Simulation summary

Crystal & Space group & Case & Theory & Result \\
\hline
monoclinic BiAuO2 & P2_1/m, #11 & - & r2SCAN & incompressibility 62 GPa \\
C3H6KNO5 & P21/c & - & r2SCAN+rVV10 & N 2p electron count per atom (filled states) 3.5; centre of gravity of the occupied N 2p states with respect to the top of the valence band -5.46 eV; H 1s electron count per atom (filled states) 0.5; centre of gravity of the occupied H 1s states with respect to the top of the valence band -6.15 eV \\
monoclinic Nb10C7 & C2/m, #12 & neutral Nb vacancy (V(Nb)), Nb-rich chemical potentials, position 8j, (x, y, z) = (0.25, 0.1, 0.24) & r2SCAN & unrelaxed E_form 4.25 eV; total magnetic moment change ΔM 0.0 μ_B \\
monoclinic AgTeAt & C2/m, #12 & - & r2SCAN+rVV10 & electron density-of-states effective mass 0.52 mₑ; CB effective density of states at 300 K 9.5e+18 cm^-3; energy separation to the next conduction band 0.94 eV; effective mass of a hole (m*h) 0.98 mₑ; density-of-states mass md* for holes 3.2 mₑ; effective density of states in the valence band at 300 K 1.4e+20 cm^-3 \\